r²SCAN predicts that Ti5C2N [R-3m] (partner: MgO(001)) has an adhesion energy per unit area on MgO(001) from r2SCAN DFT of 1.96 J/m^2, a r2SCAN ratio of work of adhesion on MgO(001) to work of cohesion of 0.52 and an interface energy with MgO(001) (r2SCAN) of 1.02 J/m^2.
r²SCAN predicts that Bi$_{3}$In$_{4}$Sb [P$\bar{4}$3m] (partner: MgO(001), face: (1 1 0)) has an adhesion energy per unit area on MgO(001) from r2SCAN DFT of 0.09 J/m^2 and a r2SCAN ratio of work of adhesion on MgO(001) to work of cohesion of 0.12.